{"formula": "K-Cu-Bi compound K5CuBi2", "sg": "No. 166", "xc": "BEEF-vdW", "volume of the unit cell (hexagonal axes, Z = 3) [Å³]": 971.7, "volume per atom [Å³]": 40.49}
{"formula": "ytterbium silicide (Yb5Si3)", "sg": "No. 193", "xc": "r2SCAN meta-GGA", "volume of the unit cell (16 atoms) [Å³]": 402.5}
{"formula": "PbZr3C2Ge2", "sg": "No. 35", "xc": "DFT (PBE)", "volume of the unit cell (Z = 2) [Å³]": 361.6, "volume per atom [Å³]": 22.60}
{"formula": "mercury zinc sulfide (Hg3Zn5S8)", "sg": "No. 6", "xc": "Stillinger-Weber (force field)", "volume of the unit cell [Å³]": 347.5, "number of formula units Z": 1, "volume per atom [Å³]": 21.72}
{"formula": "lithium silver arsenide (Li2AgAs)", "sg": "No. 194", "xc": "DFT-LDA", "volume of the unit cell (Z = 2) [Å³]": 128.3, "volume per atom [Å³]": 16.03}
{"formula": "tantalum niobium carbide (TaNbC2)", "sg": "No. 123", "xc": "PET-OMAD-S (machine-learned potential)", "volume of the unit cell [Å³]": 43.92, "number of formula units Z": 1, "volume per atom [Å³]": 10.98}
{"formula": "GdCoSi", "sg": "Pnma", "xc": "r2SCAN meta-GGA", "volume of the unit cell (Z = 4) [Å³]": 202.7}
{"formula": "Zn3Se2Te", "sg": "No. 119", "xc": "vdW-DF-C09", "volume of the unit cell [Å³]": 300.3, "number of atoms in the cell": 12}
{"formula": "SrPbGeSe4", "sg": "No. 40", "xc": "r2SCAN meta-GGA", "volume of the unit cell (Z = 4) [Å³]": 818.5}
{"formula": "sodium lithium cobalt sulfide (NaLiCo2S4)", "sg": "No. 164", "xc": "r2SCANh", "volume of the unit cell [Å³]": 120.9, "number of formula units Z": 1}
{"formula": "thortveitite-type magnesium pyroarsenate", "sg": "No. 12", "xc": "DFT (PBEsol)", "volume of the unit cell (Z = 2) [Å³]": 261.4}
{"formula": "Pd-Pt-Sn compound PdPtSn4", "sg": "No. 123", "xc": "DFT (PBEsol)", "volume of the unit cell (Z = 1) [Å³]": 134.7}
{"formula": "Pt3O4 (platinum(II,IV) oxide)", "sg": "No. 223", "xc": "DFT (PBEsol)", "volume of the unit cell [Å³]": 173.5, "number of formula units Z": 2}
{"formula": "ordered Sn0.5Ge0.5Te", "sg": "No. 166", "xc": "PET-OMAD-S (machine-learned potential)", "volume of the unit cell (hexagonal axes, 12 atoms) [Å³]": 338.7}
{"formula": "Ruddlesden-Popper Sr3Mo2O7", "sg": "No. 139", "xc": "PET-OMat-S (machine-learned potential)", "volume of the unit cell [Å³]": 344.2, "number of atoms in the cell": 24}
{"formula": "CaCd(O2)2", "sg": "No. 14", "xc": "r2SCAN meta-GGA", "volume of the unit cell [Å³]": 154.2, "number of formula units Z": 2}
{"formula": "TiMoCN", "sg": "P3m1", "xc": "SevenNet-l3i5 (machine-learned potential)", "volume of the unit cell [Å³]": 41.79, "number of atoms in the cell": 4}
{"formula": "Ge2P2Se6", "sg": "No. 14", "xc": "r2SCAN+D4", "volume of the unit cell (Z = 2) [Å³]": 513.4}
{"formula": "tantalum titanium nitride (TaTiN2)", "sg": "No. 189", "xc": "r2SCAN meta-GGA", "volume of the unit cell (12 atoms) [Å³]": 122.8, "volume per atom [Å³]": 10.23}
{"formula": "tantalum aluminum germanide (TaAlGe)", "sg": "No. 43", "xc": "r2SCAN meta-GGA", "volume of the unit cell (Z = 8) [Å³]": 385.0}
{"formula": "Ta-Nb compound Ta9Nb2", "sg": "No. 12", "xc": "r2SCAN+SOC", "volume of the unit cell (Z = 2) [Å³]": 397.2}
{"formula": "fergusonite YNbO4", "sg": "C2/c", "xc": "HSE06 hybrid DFT", "volume of the unit cell (Z = 4) [Å³]": 293.5}
{"formula": "SrHfS3", "sg": "Pnma", "xc": "HSE06+D3", "volume of the unit cell [Å³]": 430.8, "number of atoms in the cell": 20}
{"formula": "aluminum tin niobium oxide (AlSn2NbO6)", "sg": "No. 146", "xc": "r2SCANh", "volume of the unit cell (hexagonal axes, Z = 3) [Å³]": 484.2}
{"formula": "B2S3 (boron sulfide)", "sg": "No. 9", "xc": "r2SCAN meta-GGA", "volume of the unit cell [Å³]": 1562, "number of formula units Z": 8}
{"formula": "InSb", "sg": "P4/mmm", "xc": "r2SCAN meta-GGA", "volume of the unit cell [Å³]": 57.67, "number of formula units Z": 1}
{"formula": "yttrium scandium oxide (Y3ScO6)", "sg": "No. 146", "xc": "HSE06 hybrid DFT", "volume of the unit cell (hexagonal axes, Z = 3) [Å³]": 410.3}
{"formula": "calcium indium tin oxide (CaIn2SnO6)", "sg": "No. 148", "xc": "r2SCAN meta-GGA", "volume of the unit cell (hexagonal axes) [Å³]": 433.2, "number of atoms in the cell": 30, "volume per atom [Å³]": 14.44}
{"formula": "Nb-Al compound NbAl12", "sg": "No. 204", "xc": "r2SCAN meta-GGA", "volume of the unit cell [Å³]": 443.3, "number of atoms in the cell": 26}
{"formula": "Ru-Ag-Cu compound Ru2Ag3Cu3", "sg": "No. 12", "xc": "DFT (PBEsol)", "volume of the unit cell [Å³]": 222.3, "number of formula units Z": 2}
{"formula": "Mo3Ge2Si4", "sg": "No. 129", "xc": "r2SCAN meta-GGA", "volume of the unit cell (Z = 2) [Å³]": 265.7}
{"formula": "GdNiGe", "sg": "Pnma", "xc": "r2SCAN meta-GGA", "volume of the unit cell (Z = 4) [Å³]": 216.0}